compound & symmetry & functional & remark & result \\
\hline
FePtNi6 & Pmm2 & revPBE & another spin order may be lower & total spin moment 6.98 μB per formula unit \\
CsCo2F5 & Imma & DFT (r2SCAN) & - & net moment 0.00 μB per formula unit \\
V5CrFe4 & P4/mmm & DFT (r2SCAN) & doubtful & magnetic moment per formula unit 2.70 μB \\
U3ON2S3 & Pmmn & r2SCAN+rVV10 & the magnetic order is undecided & magnetic moment per formula unit 4.00 μB \\